Computed values

Li4DyHo3S8 (No. 166) by r²SCAN -> atomic volume 20 Å³ per atom
Sr6Ga5N (No. 167) by r²SCAN -> shortest Sr–N bond length 2.59 Å, NN Ga–Ga separation 2.70 Å
Mg3Ni4Sn2 (No. 164) by r²SCAN -> n(Ni 3d) per atom summed over filled states 9.1, band center ε_3d − EF of occupied Ni states -1.71 eV, n(Sn 5s) per atom summed over filled states 1.5, band center ε_5s − EF of occupied Sn states -8.37 eV, n(Sn 5p) per atom summed over filled states 3.6, band center ε_5p − EF of occupied Sn states -3.88 eV
TiFeAl5 (P4/mmm) by r²SCAN -> titanium electric field gradient (Vzz) -1.97 ×10²¹ V/m², asymmetry parameter of the electric field gradient at Ti 0.00, magnitude of CQ(Ti) 11.8 MHz, maximum titanium nuclear quadrupole resonance (NQR) frequency 2.53 MHz, iron electric field gradient (Vzz) 2.61 ×10²¹ V/m², asymmetry parameter of the electric field gradient at Fe 0.00
Pd9BiSb2 (P4/mmm) by r²SCAN -> avg. Bader vol. (Pd) 16.2 Å³, avg. Bader vol. (Bi) 19.1 Å³, avg. Bader vol. (Sb) 17.4 Å³
ZnHCl (No. 14) by r2SCAN+rVV10 -> shortest Zn–H bond length 1.65 Å, shortest Zn–Cl bond length 2.29 Å
zinc-blende ZnS (F-43m), +2% biaxial strain in the (110) plane by DD-PBE0 -> calculated band gap 3.1 eV [measured: unstrained ZnS (sphalerite, F-43m): band gap = 3.6 eV]
Hg3S2Se (No. 115) by MACE-MPA-0 (machine-learned potential) -> arithmetic mean of the Voigt and Reuss shear moduli 14.10 GPa, polycrystalline Young's modulus (Hill) 38.32 GPa, single-crystal elastic constant C11 69.94 GPa, single-crystal elastic constant C12 23.93 GPa, single-crystal elastic constant C13 40.45 GPa, single-crystal elastic constant C33 56.15 GPa
LaH2I (No. 166), applied [11-20]–[1-100] shear of +3% by r2SCAN+D3(BJ) -> average distance from each atom to its closest neighbor 2.597 Å, d_min(H–first shell) 2.361 Å, maximum first-shell H–neighbour separation r_max 2.806 Å
ordered GaAs0.875Sb0.125 (No. 115) by PBEsol -> calculated band gap 0.2 eV
InB3N2As2 (Amm2) by HSE06 (remark: doubtful: it relaxed to a cell whose proportions differ from the given one's by over 8%) -> DOS near EF (about ±0.2 eV) 0.151 states/eV per atom
NaPd3H2 (No. 65) by r²SCAN -> sodium electric field gradient (Vzz) 1.58 ×10²¹ V/m², asymmetry parameter of the electric field gradient at Na 0.08, magnitude of CQ(Na) 3.98 MHz, maximum sodium nuclear quadrupole resonance (NQR) frequency 1.99 MHz, hydrogen electric field gradient (Vzz) 0.18 ×10²¹ V/m², asymmetry parameter of the electric field gradient at H 0.11
wurtz-stannite Li2CdGeS4, structure from r2SCAN relaxation by mTASK -> calculated lowest direct bandgap 4.15 eV [measured: optical gap = 3.1 eV (diffuse-reflectance spectroscopy)]
AsP3 (No. 8), electron carriers by r2SCAN + SOC (remark: The undoped crystal's own electrons and holes change the coefficient by 10 μV/K or more up to 10¹⁸ per cm³ at 300 K, up to 10²⁰ at 600 K and up to 10²⁰ at 900 K, and the second set's often at heavier doping and lower temperature too. Those values hang on the gap, and on giving electrons and holes the same relaxation time. r2SCAN usually makes a gap too narrow. HSE06 gives these bands a gap of 0.55 eV) -> Seebeck coefficient (1e+18 cm⁻³ doping, 900 K) -108 μV/K, Seebeck coefficient (1e+19 cm⁻³ doping, 900 K) -125 μV/K, Seebeck coefficient (1e+20 cm⁻³ doping, 900 K) -206 μV/K, Seebeck coefficient (1e+21 cm⁻³ doping, 900 K) -114 μV/K
PdAu5Sn8 (No. 82) by r²SCAN -> n(Sn 5p) per atom summed over filled states 2.4, band center ε_5p − EF of occupied Sn states -3.54 eV
holmium monosilicate (No. 14) by r²SCAN -> Ho-projected ⟨ωph⟩ 139 cm-1, Si-projected ⟨ωph⟩ 597 cm-1, O-projected ⟨ωph⟩ 473 cm-1
hafnium silicate (No. 141), antisite Si on the Hf sublattice adjacent to antisite Si on the Hf sublattice (Si_Hf–Si_Hf) by HSE06 (remark: Si_Hf–Si_Hf(+4) may not be converged) -> net spin moment at charge +4 4 μ_B
Pt2CuGa (No. 139) by r²SCAN -> DOS at EF with SOC 0.24 per eV per atom
(100) Sc15Mo8ReO48 surface (No. 42) by r²SCAN -> γ_surf 1.0 J/m^2
SrSixGe1−xO3 (x = 0.5) (No. 15), chemically disordered alloy by r²SCAN -> formation energy from the elements -2.9 eV per atom
a-Ge–Te–Se (17 at.% Ge, 45 at.% Te and 38 at.% Se) by r2SCAN with HSE06's shift (remark: a learned potential made the glass) -> n (λ = 1550 nm) 3.536
InGaCrF6 (No. 5) by r2SCAN+U and HSE06 -> high-frequency dielectric constant 2.46, ionic dielectric constant 8.01, refractive index 1.57, birefringence δ 0.013, sub-bandgap reflectance 0.049, electronic polarizability volume 11.7 Å³ per formula unit
ZrNiRuGa (F-43m) by r²SCAN -> local magnetic moment on Ni 0.43 μ_B, local magnetic moment on Ru 0.23 μ_B
SrAlO3 (No. 221) by PBEsol+SOC -> DOS near EF (about ±0.4 eV) 0.728 states/eV per atom